formula; space group; system; functional; remark; result
tetragonal AcFeCoB₂; I-4m2; -; DFT-r2SCAN; -; "field gradient Vzz (Ac) -65.1 ×10²¹ V/m²; field gradient's asymmetry (Ac) 0.00; field gradient Vzz (Fe) 5.48 ×10²¹ V/m²; field gradient's asymmetry (Fe) 0.00; field gradient Vzz (Co) 3.44 ×10²¹ V/m²; field gradient's asymmetry (Co) 0.00"
orthorhombic TiFeNiRh; Pmmm; -; DFT-r2SCAN; -; "nearest neighbours (Fe–Ni) 2.58 Å; nearest neighbours (Ti–Rh) 2.58 Å"
hexagonal UIr₃B₂; P6/mmm; -; DFT-r2SCAN; -; "interband ε2 (3 eV) 18; interband ε2 (5 eV) 8.5"
AcAg2Ge2; I4/mmm; -; DFT-r2SCAN; -; "permittivity at 633 nm (ε1) 1.1; permittivity at 633 nm (ε2) 12"
monoclinic ScAl₃N₄; Cm; -; DFT-r2SCAN; -; "powder d 5.83 pm/V; largest d with pump and harmonic polarised alike 9.38 pm/V; Miller ratio 0.105 pm/V"
tetragonal SnGeVO₆; P4₂nm; -; r2SCAN+U; -; "vibrational free energy (50 K) 77 meV/atom; vibrational free energy (100 K) 76 meV/atom; vibrational free energy (200 K) 70 meV/atom; vibrational free energy (298 K) 58 meV/atom; vibrational free energy (600 K) -14 meV/atom; vibrational free energy (1000 K) -164 meV/atom"
Li-doped Ti at 550 K; -; -; DFT-r2SCAN; -; "free energy of segregation to grain boundaries -0.184 eV; segregation energy at the deepest site -0.222 eV; volume added per dissolved atom -1.914 Å³"
tetragonal Ag₂TlAlS₄; I-4; -; DFT-PBEsol; doubtful; hole mass (harmonic mean over directions) 0.383 m_e
Rb2KNpF6; P21/c; -; r2SCAN+U; -; "energy above hull 48 meV/atom; density 4.43 g/cm³"
tetragonal Mg₂MoO₄; P4₁22; at a temperature of 300 K; r2SCAN+U; -; "lattice thermal conductivity (a) 15 W/(m K); lattice thermal conductivity (b) 15 W/(m K); lattice thermal conductivity (c) 14 W/(m K)"
Sr3CaTa2O9; P21/c; -; DFT-r2SCAN; -; distance to the next valence band 0.00 eV
orthorhombic MgNpO₄; Cmmm; -; DFT-HSE06; -; calculated band gap 3.14 eV
orthorhombic Ta₂CrSi₆; C222; -; DFT-r2SCAN; -; "states at the Fermi level per eV per atom of its element (Ta 5d) 0.27; states at the Fermi level per eV per atom of its element (Cr 3d) 0.42; states at the Fermi level per eV per atom of its element (Si 3p) 0.044"
orthorhombic Mg₂Zr₃Ag₂; Cmmm; -; DFT-r2SCAN; -; "plasma frequency 3.70 eV; rms Fermi velocity 4.34 ×10⁵ m/s; resistivity times mean free path 17.3 ×10⁻¹⁶ Ω m²; lowest plasma frequency 2.51 eV; highest plasma frequency 4.26 eV; resistivity times mean free path along best axis 13.7 ×10⁻¹⁶ Ω m²"
orthorhombic Sc₃Rh₂Ga₉; Immm; -; DFT-r2SCAN; -; "interband ε2 (3 eV) 16; interband ε2 (5 eV) 12"
MnRhSn4; I422; -; DFT-r2SCAN; -; "plasma frequency 2.44 eV; rms Fermi velocity 3.75 ×10⁵ m/s; resistivity times mean free path 34.1 ×10⁻¹⁶ Ω m²; lowest plasma frequency 2.34 eV; highest plasma frequency 2.49 eV; resistivity times mean free path along best axis 33.6 ×10⁻¹⁶ Ω m²"